r2SCAN+U gives Ca4 Co3 Ni1 O24 Si8 (P1, #1) a second-order elastic constant C24 of -13.4 GPa, a second-order elastic constant C25 of -5.0 GPa, a second-order elastic constant C26 of 8.6 GPa, a second-order elastic constant C34 of -15.0 GPa, a second-order elastic constant C35 of -8.3 GPa and a second-order elastic constant C36 of 5.3 GPa.